GaIn3N4 (I-42m); r2SCAN0; calculated energy band gap 1.78 eV
Mo2SSe3 (P3m1); r2SCAN+D3(BJ); calculated density 6.452 g/cm3; nearest-neighbor distance averaged over all atoms 2.486 Å; cell length a 3.268 Å; unit-cell edge length c 12.83 Å; mean distance between the molybdenum site and the 6 closest atoms 2.495 Å
Sn2CdSe2S (I4/mmm); rev-vdW-DF2; density of electronic states g(E) within roughly 0.4 eV on either side of the Fermi level 0.106 states/eV per atom; energy of mixing ΔE_mix (reference states: CdSn2S3 and CdSn2Se3, both in space group I4/mmm) 7.958 meV/atom
AlIr3Y2Si4 (P-4m2); r²SCAN; absorption cross section per unit volume of a small sphere in water from 400 to 700 nm 20 μm²/μm³; absorption cross section per unit volume of a small sphere in water from 700 to 1350 nm 6.2 μm²/μm³
ZnAs2Te (R3m), +1% biaxial strain in the (0001) plane; rev-vdW-DF2; mean atomic volume 25.8 Å3/atom
CrNaSeS (R3m); r²SCAN; magnetic moment 0.75 μB/atom
NbPbCsS4 (P21/m); r2SCAN+rVV10; b-axis hole mass mh,b 1.0 m_e; effective mass of holes at 8° to the a-axis 1.1 m_e; hole effective mass at 8° from the c* axis 2.5 m_e
Co2Pt5Ge3Si5 (R3m); r²SCAN; calculated energy band gap 0.00 eV
InHf2P3O12 (R-3c); r²SCAN; electron eff. mass (ab plane) 2.6 m_e; electron effective mass along [001] 4.2 m_e
Ba4ZrN4 (P-1), at 300 K; r²SCAN; 50% quantile of the κL-weighted phonon frequency distribution 33 cm-1; 90% quantile of the κL-weighted phonon frequency distribution 319 cm-1
La6BO6N3 (Cmcm); r²SCAN; B/G 2.36; longitudinal wave velocity 5.74 km s⁻¹; transverse speed of sound 2.99 km s⁻¹; vm 3.34 km s⁻¹; ΘD 397 K; κ_min 1.0 W/(m·K)
MoNaK2F6(100) surface (Fm-3m), terminated by a half-occupied layer of K2F2, with NaMoF4 beneath, from the bulk band edges; HSE; surface IP 4.05 eV